Calculated properties

- PbSr2B3P3O15 in No. 5: DFT (r2SCAN) (remark: doubtful) mean electron mass 2.16 m_e
- SnNa15Ge8P in No. 63: DFT (r2SCAN) mean electron mass 0.16 m_e
- Cd4SnTe5 in No. 160: TASK mean electron mass 0.21 m_e
- ScSb3Se4Te2, two-dimensional crystal: DFT (LDA) mean electron mass 0.18 m_e